DFT (r2SCAN) predicts that Ca₂IrNi₃P₄ (P4̄m2) has a states at the Fermi level of 0.40 per eV per atom.
DFT (r2SCAN) predicts that VW4Cr (P4/mmm) has a states at the Fermi level of 0.41 per eV per atom.